ThBiNSe2 (P4/nmm, No. 129), temperature: 300
functional: derived from AMSET without the carriers' screening of phonons (r2SCAN's bands fitted to HSE06's, with spin-orbit coupling), and from the phonons' Boltzmann equation (r2SCAN+rVV10)
peak p-type ZT at 600 K with the lattice thermal conductivity scaled from 300 K: 0.39